First-principles data

Compound  Symmetry  Method  Bulk modulus [GPa]
GeLa₂Zn₃  Pmm2  r²SCAN  66